Simulation summary

AlGaO<sub>3</sub> [#33], H<sub>i</sub> center by DD-RSH-CAM => (+/-) transition level above the valence band 6.06 eV, (+/-) transition level below the conduction band 0.95 eV
Hg<sub>2</sub>MgS<sub>3</sub> [#44], Hg<sub>Mg</sub> center by HSE (remark: further charges may be stable) => (2+/0) transition level above the valence band 0.16 eV, (2+/0) transition level below the conduction band 1.37 eV
In<sub>2</sub>Zn<sub>3</sub>Se<sub>6</sub> [#146], Se<sub>Zn</sub> center by HSE (remark: further charges may be stable) => (2+/+) double donor level above the valence band 0.09 eV, (2+/+) double donor level below the conduction band 1.79 eV, (+/0) donor level above the valence band 0.38 eV, donor ionization energy (+/0) 1.51 eV, (0/2-) transition level above the valence band 1.62 eV, (0/2-) transition level below the conduction band 0.27 eV
Ba2TeSe2 [I4/mmm], O on Se's site by r2SCAN+rVV10 with HSE06 band edges (remark: further charges may be stable) => (+/0) donor level above the valence band 0.01 eV, donor ionization energy (+/0) 1.96 eV
Ruddlesden–Popper Ti<sub>2</sub>Nd<sub>2</sub>O<sub>5</sub>S<sub>2</sub>, Mg<sub>Nd</sub> center by r2SCAN with HSE06 band edges (remark: further charges may be stable; 4f levels left out) => acceptor ionization energy (0/-) 0.28 eV, (0/-) acceptor level below the conduction band 1.75 eV
monoclinic HfO2 [P21/c], C on O's site next to Ta on Hf's site by PBE0 (remark: the host may rearrange around C_O–Ta_Hf(+5); C_O–Ta_Hf(+5) may not be converged) => (5+/4+) transition level above the valence band 2.56 eV
Na2CuH3 [Cmce], Na on Cu's site by r2SCAN with HSE06 band edges => (2+/0) transition level above the valence band 0.48 eV, (2+/0) transition level below the conduction band 3.17 eV, acceptor ionization energy (0/-) 3.56 eV, (0/-) acceptor level below the conduction band 0.08 eV
polar orthorhombic ZrO<sub>2</sub>, Mo<sub>Zr</sub> center by r2SCAN with HSE06 band edges => (-/2-) double acceptor level above the valence band 4.94 eV, (-/2-) double acceptor level below the conduction band 0.55 eV, (2-/3-) triple acceptor level above the valence band 5.03 eV, (2-/3-) triple acceptor level below the conduction band 0.47 eV, (3-/4-) transition level above the valence band 5.21 eV, (3-/4-) transition level below the conduction band 0.29 eV
beta-GaNaO<sub>2</sub>, Si<sub>Ga</sub> center by HSE => (+/0) donor level above the valence band 4.53 eV, donor ionization energy (+/0) 0.13 eV
Cd<sub>2</sub>TeSe [#115], Se<sub>Cd</sub> center by r2SCAN+rVV10 with HSE06 band edges (remark: further charges may be stable) => (+/0) donor level above the valence band 0.17 eV, donor ionization energy (+/0) 1.19 eV
double perovskite TaInSr<sub>2</sub>O<sub>6</sub>, In<sub>Sr</sub> center by HSE => (+/-) transition level above the valence band 3.40 eV, (+/-) transition level below the conduction band 2.44 eV
c-Si, Sb<sub>Si</sub>–Zn<sub>Si</sub> center by HSE (remark: at or just beyond a band edge in HSE06) => (+/0) donor level above the valence band -0.03 eV, donor ionization energy (+/0) 1.17 eV
SnZnBaS<sub>4</sub> [#43], V<sub>Zn</sub> center, site 16b at 0.07 0.13 0.21 by r2SCAN+rVV10 with HSE06 band edges (remark: further charges may be stable) => (2+/0) transition level above the valence band 0.84 eV, (2+/0) transition level below the conduction band 2.57 eV, (-/2-) double acceptor level above the valence band 1.66 eV, (-/2-) double acceptor level below the conduction band 1.75 eV
alpha-Al<sub>2</sub>O<sub>3</sub> [#167], Mg<sub>Al</sub>–Zn<sub>Al</sub> center by PBE0 => (+/0) donor level above the valence band 0.78 eV, acceptor ionization energy (0/-) 1.29 eV, (-/2-) double acceptor level above the valence band 2.02 eV
amorphous La2Hf2O7, W on Hf's site, mean over sites by HSE (remark: this method failed its lab check; a learned potential made the glass) => (2+/+) double donor level above the valence band 3.06 eV, (2+/+) double donor level below the conduction band 2.28 eV, (+/0) donor level above the valence band 3.64 eV, donor ionization energy (+/0) 1.70 eV, acceptor ionization energy (0/-) 4.19 eV, (0/-) acceptor level below the conduction band 1.14 eV
Ta<sub>6</sub>Sr<sub>3</sub>Si<sub>4</sub>O<sub>26</sub> [#189], N<sub>O</sub> center, site 3g at 0.71 0 0.5 by r2SCAN with HSE06 band edges (remark: further charges may be stable) => (3+/2+) triple donor level above the valence band 1.42 eV, (3+/2+) triple donor level below the conduction band 3.29 eV, (2+/+) double donor level above the valence band 1.74 eV, (2+/+) double donor level below the conduction band 2.97 eV, (+/-) transition level above the valence band 2.05 eV, (+/-) transition level below the conduction band 2.66 eV
hafnon (HfSiO<sub>4</sub>), B<sub>Si</sub>–V<sub>O</sub> center by PBE0 (remark: B_Si–v_O(-4) has rearranged away from the named sites; some electrons of B_Si–v_O(-4) may be the host's own; B_Si–v_O(-4) may not be converged) => (-/4-) transition level above the valence band 7.11 eV
beta-Ga2O3 [C2/m], Be on Ga's site next to interstitial Ga by HSE (remark: Be_Ga–Ga_i(+2) has rearranged away from the named sites; the host may rearrange around Be_Ga–Ga_i(0); at or just beyond a band edge in HSE06) => (2+/0) transition level above the valence band 4.38 eV, (2+/0) transition level below the conduction band -0.19 eV
LaSbS2Br2 [P21/c], Sn on Sb's site, site 4e at 0.23 0.66 0.95 by r2SCAN+rVV10 with HSE06 band edges (remark: further charges may be stable) => (+/-) transition level above the valence band 0.96 eV, (+/-) transition level below the conduction band 2.03 eV
CdMg<sub>3</sub>Te<sub>4</sub> [#215], Te<sub>Cd</sub> center by HSE (remark: further charges may be stable) => (2+/+) double donor level above the valence band 0.44 eV, (2+/+) double donor level below the conduction band 2.32 eV, (+/0) donor level above the valence band 0.77 eV, donor ionization energy (+/0) 1.99 eV, (0/2-) transition level above the valence band 2.00 eV, (0/2-) transition level below the conduction band 0.76 eV
Cd2BeO3 [Cmc21], Al on Be's site by HSE (remark: further charges may be stable) => (+/0) donor level above the valence band 2.12 eV, donor ionization energy (+/0) 0.03 eV
CdMgSe<sub>2</sub> [#160], Cd<sub>Se</sub> center, site 3a at 0 0 0.88 by HSE (remark: further charges may be stable) => (3+/2+) triple donor level above the valence band 0.03 eV, (3+/2+) triple donor level below the conduction band 2.28 eV, (2+/0) transition level above the valence band 1.62 eV, (2+/0) transition level below the conduction band 0.69 eV
W<sub>3</sub>ZrFr<sub>2</sub>O<sub>12</sub> [#5], O<sub>i</sub> center by r2SCAN with HSE06 band edges => (3+/2+) triple donor level above the valence band 1.01 eV, (3+/2+) triple donor level below the conduction band 3.37 eV, (2+/+) double donor level above the valence band 1.44 eV, (2+/+) double donor level below the conduction band 2.95 eV, (+/0) donor level above the valence band 1.58 eV, donor ionization energy (+/0) 2.80 eV
ScY<sub>3</sub>O<sub>6</sub> [#36], Mg<sub>Y</sub> center, site 8b at 0.2 0.39 0.05 by r2SCAN with HSE06 band edges => acceptor ionization energy (0/-) 1.23 eV, (0/-) acceptor level below the conduction band 4.17 eV
GaSe<sub>2</sub> [#1], V<sub>Se</sub> center, site 1a at 0.5 0.89 0.24 by HSE (remark: From another starting structure this defect rearranged the whole cell, so a lower form exists, its energies are upper limits, and its levels may be wrong) => acceptor ionization energy (0/-) 1.18 eV, (0/-) acceptor level below the conduction band 0.42 eV
Ag<sub>2</sub>TeO<sub>3</sub> [#14], V<sub>O</sub> center, site 4e at 0.14 0.61 0.63 by r2SCAN with HSE06 band edges (remark: further charges may be stable; From another starting structure this defect rearranged the whole cell, so a lower form exists, its energies are upper limits, and its levels may be wrong) => (2+/+) double donor level above the valence band 0.79 eV, (2+/+) double donor level below the conduction band 2.33 eV, (+/0) donor level above the valence band 1.11 eV, donor ionization energy (+/0) 2.00 eV
MoDyO<sub>4</sub>Cl [#12], F<sub>O</sub> center, site 8j at 0.2 0.31 0.15 by HSE (remark: 4f levels left out) => (+/0) donor level above the valence band 2.49 eV, donor ionization energy (+/0) 1.31 eV
HfZrO4 [Pc], La on Hf's site next to Y on Zr's site, an ordered alloy by r²SCAN (remark: the host may rearrange around La_Hf–Y_Zr(+1)) => (+/0) donor level above the valence band -0.10 eV
4H-SiC, Al<sub>Si</sub>–B<sub>Si</sub> center by HSE => acceptor ionization energy (0/-) 0.39 eV, (0/-) acceptor level below the conduction band 2.75 eV, (-/2-) double acceptor level above the valence band 0.98 eV, (-/2-) double acceptor level below the conduction band 2.16 eV
InScAg<sub>2</sub>O<sub>4</sub> [#164], Sr<sub>Ag</sub> center by r2SCAN with HSE06 band edges => (+/0) donor level above the valence band 2.13 eV, donor ionization energy (+/0) 0.05 eV
CdHgO<sub>2</sub> [#12], Hg<sub>Cd</sub> center by DD-RSH-CAM (remark: The perfect crystal gains by a distortion that a defect or a carrier set off in another calculation, so it is probably unstable at 0 K, and these numbers are for the undistorted form) => (+/0) donor level above the valence band 0.79 eV, donor ionization energy (+/0) 2.08 eV
MgTi<sub>2</sub>O<sub>10</sub>P<sub>2</sub> [#14], H<sub>i</sub> center by DD-RSH-CAM => (+/0) donor level above the valence band 4.20 eV